DFT results

Crystal, Space group, Functional, Result
RhPt2Bi4, C2/m, DFT-r2SCAN, unit cell volume 339.4 Å³; number of atoms in the cell 14
MnCuGa, P-62m, PET-OMat-S (machine-learned potential), unit cell volume (Z = 3) 121.3 Å³
Sc5NiPt4, P4/mmm, DFT-r2SCAN, unit cell volume (10 atoms) 173.1 Å³
In3Al2As2Sb3, R3m, SevenNet-0+D3(BJ) (machine-learned potential), unit cell volume (hexagonal axes) 888.1 Å³; number of formula units Z 3
MnO(SeO4), C2/c, r2SCAN+U, unit cell volume (28 atoms) 336.0 Å³
La2LuAl3O9, Cmmm, DFT-r2SCAN, unit cell volume (Z = 2) 314.5 Å³
Ti3MoCo3Al, P-6m2, DFT-r2SCAN, unit cell volume 109.5 Å³; number of atoms in the cell 8; volume per atom 13.69 Å³
NiO, R-3m, HISS, "unit cell volume (hexagonal axes, Z = 3) 54.13 Å³"
IrRhAl4, C2/m, MACE-MPA-0 (machine-learned potential), unit cell volume (Z = 2) 170.5 Å³
Pb4SeTe3, P4/mmm, PET-OMAD-S (machine-learned potential), unit cell volume 258.5 Å³; number of formula units Z 1
SrPdAgAs2, P4/nmm, DFT-r2SCAN, unit cell volume (10 atoms) 210.5 Å³; volume per atom 21.05 Å³
ScHf3, P63/mmc, DFT-r2SCAN, unit cell volume 181.0 Å³; number of atoms in the cell 8; volume per atom 22.63 Å³
Cd2Be4Se5S, P1, PET-OMAD-S (machine-learned potential), unit cell volume 233.5 Å³; number of atoms in the cell 12; volume per atom 19.46 Å³
AuWSe3, P-1, r2SCAN+rVV10, unit cell volume 916.4 Å³; number of atoms in the cell 40
AuInPd2, Pmm2, DFT-HSE06, unit cell volume 67.83 Å³; number of atoms in the cell 4; volume per atom 16.96 Å³
CaCu5, P6/mmm, DFT-r2SCAN, unit cell volume 88.44 Å³; number of atoms in the cell 6
Sc2RuPt, Fm-3m, LAK, unit cell volume 279.9 Å³; number of atoms in the cell 16; volume per atom 17.49 Å³
V3O2(BO3), P21212, DFT-HSE06, unit cell volume 352.4 Å³; number of atoms in the cell 36
Ni2ZnGeSi, P3m1, DFT-r2SCAN, unit cell volume 65.35 Å³; number of atoms in the cell 5
CdCl2, R-3m, vdW-DF-cx, "unit cell volume (hexagonal axes, Z = 3) 225.8 Å³"
Hf3Zr3Rh4Cu2, I4/mmm, PET-MAD-S 1.6 (machine-learned potential), unit cell volume 417.4 Å³; number of formula units Z 2
HfWSi, P3m1, DFT-PBE, unit cell volume (3 atoms) 54.05 Å³
zinc-blende InSb, F-43m, DFT-PBEsol, unit cell volume (Z = 4) 277.5 Å³; volume per atom 34.69 Å³
Na2ErI4F, Immm, DFT-r2SCAN, unit cell volume 599.4 Å³; number of atoms in the cell 16